First-principles data

According to r2SCAN, an isolated sheet of Pb1 Te2 Zn1 (P3m1) (2 layers thick) has a hole conductivity effective mass (directional harmonic mean) of 0.855 m_0.